Crystal & Symmetry & Functional & Result \\
\hline
CsInAl$_{2}$Br$_{8}$ & R$\bar{3}$ & r2SCAN+rVV10 & electron occupation of the 4p subshell per bromine atom 5.4; Br 4p-band center vs. VBM (occupied states) -2.09 eV \\
FeCm3O6 & Cmc21 & r2SCAN+U & electron occupation of the 2p subshell per oxygen atom 4.9; O 2p-band center vs. VBM (occupied states) -3.03 eV \\